Calculated properties

Formula & Symmetry & System & Theory & Result \\
\hline
BiCa6Cu6P4Sb & Amm2 & - & r2SCAN, harmonic & ω_upper/ω_lower of the lowest phonon gap (r2SCAN, 1 if none) 1.15; zero-point vibrational energy (ZPVE) from the r2SCAN meta-GGA 31.4 meV/atom; S_vib(298 K, r2SCAN) 601 J/(mol K) \\
zircon-type BNbO4 & - & - & r2SCAN, harmonic & ω_upper/ω_lower of the lowest phonon gap (r2SCAN, 1 if none) 1.04; zero-point vibrational energy (ZPVE) from the r2SCAN meta-GGA 101.0 meV/atom; S_vib(298 K, r2SCAN) 66.0 J/(mol K) \\
InO8P2Y & I-4m2 & - & r2SCAN, harmonic & ω_upper/ω_lower of the lowest phonon gap (r2SCAN, 1 if none) 1.14; zero-point vibrational energy (ZPVE) from the r2SCAN meta-GGA 88.9 meV/atom; S_vib(298 K, r2SCAN) 194 J/(mol K) \\
Hf3Se2 & P63/mmc & - & r2SCAN+rVV10, harmonic & ω_upper/ω_lower of the lowest phonon gap (r2SCAN, 1 if none) 1; zero-point vibrational energy (ZPVE) from the r2SCAN meta-GGA 28.6 meV/atom; S_vib(298 K, r2SCAN) 173.5 J/(mol K) \\
Bi2Hf2NaTa4 & I4/mmm & - & r2SCAN, harmonic & ω_upper/ω_lower of the lowest phonon gap (r2SCAN, 1 if none) 1; zero-point vibrational energy (ZPVE) from the r2SCAN meta-GGA 19.5 meV/atom; S_vib(298 K, r2SCAN) 396.0 J/(mol K) \\
As2BaGa2O7 & R32 & - & r2SCAN, harmonic & ω_upper/ω_lower of the lowest phonon gap (r2SCAN, 1 if none) 1.07; zero-point vibrational energy (ZPVE) from the r2SCAN meta-GGA 63.6 meV/atom; S_vib(298 K, r2SCAN) 300 J/(mol K) \\
L10 CdPd & - & - & r2SCAN, harmonic & ω_upper/ω_lower of the lowest phonon gap (r2SCAN, 1 if none) 1; zero-point vibrational energy (ZPVE) from the r2SCAN meta-GGA 22.1 meV/atom; S_vib(298 K, r2SCAN) 81.4 J/(mol K) \\
Ca3Mo2O7 & Cmc21 & element: O & harmonic phonons (r2SCAN, with PBEsol+U's Born charges) & ω_upper/ω_lower of the lowest phonon gap (r2SCAN, 1 if none) 1.01; zero-point vibrational energy (ZPVE) from the r2SCAN meta-GGA 60.3 meV/atom; S_vib(298 K, r2SCAN) 239 J/(mol K); harmonic heat capacity CV at 298 K (r2SCAN) 240 J/(mol K); centroid of the O-projected phonon DOS calculated with r2SCAN 396 cm⁻¹; r²SCAN average force constant of oxygen 169 N/m \\
CoNi5Si2 & P4/mmm & - & r2SCAN, harmonic & ω_upper/ω_lower of the lowest phonon gap (r2SCAN, 1 if none) 1; zero-point vibrational energy (ZPVE) from the r2SCAN meta-GGA 44.1 meV/atom; S_vib(298 K, r2SCAN) 196.0 J/(mol K); volumetric lattice heat capacity CV/V at 298 K from r2SCAN harmonic phonons 3.54 MJ/(m³·K) \\
Li5Ni4GaTi2O12 & C2 & - & harmonic phonons (r2SCAN, with PBEsol+U's Born charges) & ω_upper/ω_lower of the lowest phonon gap (r2SCAN, 1 if none) 1; zero-point vibrational energy (ZPVE) from the r2SCAN meta-GGA 67.8 meV/atom; S_vib(298 K, r2SCAN) 394 J/(mol K); harmonic heat capacity CV at 298 K (r2SCAN) 458 J/(mol K); volumetric lattice heat capacity CV/V at 298 K from r2SCAN harmonic phonons 3.65 MJ/(m³·K) \\
wurtsalt ZnZrN2 & P3m1 & element: Zn & r2SCAN, harmonic & ω_upper/ω_lower of the lowest phonon gap (r2SCAN, 1 if none) 1.12; zero-point vibrational energy (ZPVE) from the r2SCAN meta-GGA 63.1 meV/atom; S_vib(298 K, r2SCAN) 82.8 J/(mol K); centroid of the Zn-projected phonon DOS calculated with r2SCAN 163 cm⁻¹; r²SCAN average force constant of zinc 129 N/m; one-dimensional root-mean-square displacement of zinc at 0 K from r2SCAN 0.0436 Å \\
LiNa2Nb2O6Ta & R3m & - & r2SCAN, harmonic & ω_upper/ω_lower of the lowest phonon gap (r2SCAN, 1 if none) 1.08; zero-point vibrational energy (ZPVE) from the r2SCAN meta-GGA 68.4 meV/atom; S_vib(298 K, r2SCAN) 196 J/(mol K) \\
Ga26N27Zn & F-43m & element: N & r2SCAN, harmonic & ω_upper/ω_lower of the lowest phonon gap (r2SCAN, 1 if none) 1.5; zero-point vibrational energy (ZPVE) from the r2SCAN meta-GGA 77.2 meV/atom; S_vib(298 K, r2SCAN) 880 J/(mol K); centroid of the N-projected phonon DOS calculated with r2SCAN 592 cm⁻¹; r²SCAN average force constant of nitrogen 302 N/m; one-dimensional root-mean-square displacement of nitrogen at 0 K from r2SCAN 0.0485 Å \\
O3SiSn & P2/c & - & r2SCAN, harmonic & ω_upper/ω_lower of the lowest phonon gap (r2SCAN, 1 if none) 1.07; zero-point vibrational energy (ZPVE) from the r2SCAN meta-GGA 79.9 meV/atom; S_vib(298 K, r2SCAN) 101.0 J/(mol K) \\
Dy3NpO8 & I4/mmm & - & r2SCAN, harmonic & ω_upper/ω_lower of the lowest phonon gap (r2SCAN, 1 if none) 1; zero-point vibrational energy (ZPVE) from the r2SCAN meta-GGA 60.6 meV/atom; S_vib(298 K, r2SCAN) 254 J/(mol K) \\
Bi2MgO6Sn & P21/c & - & r2SCAN, harmonic & ω_upper/ω_lower of the lowest phonon gap (r2SCAN, 1 if none) 1.05; zero-point vibrational energy (ZPVE) from the r2SCAN meta-GGA 55.0 meV/atom; S_vib(298 K, r2SCAN) 241 J/(mol K) \\
Fe3InRh4 & Im-3m & - & r2SCAN, harmonic & ω_upper/ω_lower of the lowest phonon gap (r2SCAN, 1 if none) 1; zero-point vibrational energy (ZPVE) from the r2SCAN meta-GGA 31.8 meV/atom; S_vib(298 K, r2SCAN) 256.8 J/(mol K) \\
LaLi3S3 & R-3 & - & r2SCAN, harmonic & ω_upper/ω_lower of the lowest phonon gap (r2SCAN, 1 if none) 1.1; zero-point vibrational energy (ZPVE) from the r2SCAN meta-GGA 44.3 meV/atom; S_vib(298 K, r2SCAN) 181.3 J/(mol K) \\
C26KS14Ti7 & P3 & - & r2SCAN+rVV10, harmonic & ω_upper/ω_lower of the lowest phonon gap (r2SCAN, 1 if none) 1; zero-point vibrational energy (ZPVE) from the r2SCAN meta-GGA 113.7 meV/atom; S_vib(298 K, r2SCAN) 720 J/(mol K) \\
DyO6Tm3 & Ia-3 & - & r2SCAN, harmonic & ω_upper/ω_lower of the lowest phonon gap (r2SCAN, 1 if none) 1.2; zero-point vibrational energy (ZPVE) from the r2SCAN meta-GGA 58.3 meV/atom; S_vib(298 K, r2SCAN) 219 J/(mol K) \\
Mg2Si5O12 & I222 & - & r2SCAN, harmonic & ω_upper/ω_lower of the lowest phonon gap (r2SCAN, 1 if none) 1.22; zero-point vibrational energy (ZPVE) from the r2SCAN meta-GGA 98.3 meV/atom; S_vib(298 K, r2SCAN) 289 J/(mol K) \\
AsBi3Te6 & R3m & - & r2SCAN+rVV10, harmonic & ω_upper/ω_lower of the lowest phonon gap (r2SCAN, 1 if none) 1; zero-point vibrational energy (ZPVE) from the r2SCAN meta-GGA 15.8 meV/atom; S_vib(298 K, r2SCAN) 498 J/(mol K) \\
Pd2InAl & Fm-3m & - & r2SCAN, harmonic & ω_upper/ω_lower of the lowest phonon gap (r2SCAN, 1 if none) 1.14; zero-point vibrational energy (ZPVE) from the r2SCAN meta-GGA 25.3 meV/atom; S_vib(298 K, r2SCAN) 158.0 J/(mol K) \\
HfO6Si2 & C2/c & - & r2SCAN, harmonic & ω_upper/ω_lower of the lowest phonon gap (r2SCAN, 1 if none) 1; zero-point vibrational energy (ZPVE) from the r2SCAN meta-GGA 92.6 meV/atom; S_vib(298 K, r2SCAN) 138.6 J/(mol K) \\